Calculations on FeGeTi in P6̄2m (double counting: fixed, bands: r2scan, kelvin: 600) with r2SCAN+DMFT at 600 K with a fixed double counting yield a magnetic ions' share of the states at the poorer edge of the gap by DMFT, taken as 0 if there is no gap or a wide band sets it of 0.00 %.
Calculations on the (Al_Si–Hf_Si) defect complex in β-N₄Si₃ with PBE0 (remark: some electrons of Al_Si–Hf_Si(-2) may be the host's own) yield a binding energy (positive if they attract) (Al_Si(-1) + Hf_Si(-1) → Al_Si–Hf_Si(-2)) of -0.53 eV.
With HSE06, we obtain for Bi₃O₇V in P1̄ a computed band gap of 3.84 eV.
Calculations on Cu3O2 in R-3m with r2SCAN yield a volume of 12.6 Å³ per atom.